PET-OMATPES (a learned potential that was trained on r2SCAN), at its own relaxed structure and not DFT's gives pyrite-type OsS2 [Pa-3] a unit cell volume of 179.4 Å³, a number of formula units Z of 4 and a volume per atom of 14.95 Å³.
DFT (r2SCAN) predicts that Rb4TlBr5 [I4, No. 79] has a volume of the conventional unit cell (20 atoms) of 811.6 Å³ and a volume per atom of 40.58 Å³.
hybrid DFT (HSE06) predicts that Fr3Cu2AgSb2 [C2/m, No. 12] has a volume of the unit cell (16 atoms) of 614.5 Å³ and a volume per atom of 38.41 Å³.
hybrid DFT (HSE06) predicts that copper(II) aluminate spinel has a volume of the unit cell of 527.5 Å³ and a number of formula units Z of 8.
hybrid DFT (HSE06) gives LaInZnTe2Se [Pm, No. 6] a volume of the conventional unit cell (12 atoms) of 417.0 Å³.
DFT (r2SCAN) predicts that LaHg2Zn [Fm-3m, No. 225] has a unit cell volume (Z = 4) of 385.1 Å³.
r2SCAN+rVV10 predicts that ThAuSi [P-6m2, No. 187] has a cell volume V (Z = 1) of 66.15 Å³.
PBE+D3(BJ) gives WHfS3Te [P-6m2, No. 187] a unit-cell volume (12 atoms) of 244.0 Å³.
MACE-MPA-0 (machine-learned potential) gives HfVAl2N2 [Amm2, No. 38] a cell volume V of 143.2 Å³ and a number of formula units Z of 2.
DFT (r2SCAN) gives MgZn23Ga24O24N24 [Cm] a cell volume V (192 atoms) of 2246 Å³ and a volume per atom of 11.70 Å³.
DFT (r2SCAN) gives Ag2MgGeO4 [Pc, No. 7] a unit cell volume of 220.8 Å³ and a number of atoms in the cell of 16.
HISS gives CaLa2InS [P4/mmm, No. 123] a unit-cell volume of 162.2 Å³, a number of atoms in the cell of 5 and a volume per atom of 32.45 Å³.
DFT (PBEsol) predicts that BNbO4 [I41/amd] has a cell volume V (24 atoms) of 212.0 Å³.
PET-OMAD-S (machine-learned potential) gives CuAu-ordered AlGaN2 a unit-cell volume of 43.72 Å³ and a number of formula units Z of 1.
SevenNet-l3i5 (machine-learned potential) predicts that ScGaSnO5 [P2/m] has a unit-cell volume of 413.9 Å³ and a number of atoms in the cell of 32.
r2SCAN+SOC gives LaPdGe2Si [I4mm] a unit cell volume (Z = 2) of 195.6 Å³.
DFT (PBEsol) predicts that Zr2N2Te [Immm, No. 71] has a conventional cell volume of 192.2 Å³ and a number of formula units Z of 2.
DFT (r2SCAN) predicts that PbCd7Cl12F6 [P312, No. 149] has a unit cell volume of 587.9 Å³ and a number of formula units Z of 1.
MACE-MPA-0+D3(BJ) (machine-learned potential) gives Ca6S2OCl6 [P-31m, No. 162] a cell volume of 356.8 Å³ and a number of formula units Z of 1.
DFT (PBEsol) predicts that MnPtCu2 [P4/mmm, No. 123] has a cell volume (4 atoms) of 51.68 Å³ and a volume per atom of 12.92 Å³.
rev-vdW-DF2 gives CdGePCl [P3m1, No. 156] a cell volume V (8 atoms) of 177.0 Å³.
DFT (r2SCAN) predicts that Sr2RuH6 [Fm-3m, No. 225] has a unit cell volume of 437.4 Å³, a number of formula units Z of 4 and a volume per atom of 12.15 Å³.
r2SCAN+rVV10 gives K2Au2TiTe4 [C222, No. 21] a unit-cell volume of 557.8 Å³ and a number of atoms in the cell of 18.
rev-vdW-DF2 gives SnICl [P2_1/c, No. 14] a volume of the unit cell (12 atoms) of 381.4 Å³ and a volume per atom of 31.78 Å³.